compound	symmetry	method	conventional cell volume [Å³]	number of atoms in the cell	volume per atom [Å³]
cubic CsPbBr3	Pm-3m	PET-MAD-S 1.6 (machine-learned potential)	209.3	5	41.85